Within HSE06+SOC, conduction-band electrons in BaCu2P2S6 (P-1, #2) is found to have a Seebeck coefficient at 900 K (doping 1e+18 per cm³) of -706 μV/K, a Seebeck coefficient at 900 K (doping 1e+19 per cm³) of -508 μV/K, a Seebeck coefficient at 900 K (doping 1e+20 per cm³) of -311 μV/K and a Seebeck coefficient at 900 K (doping 1e+21 per cm³) of -124 μV/K.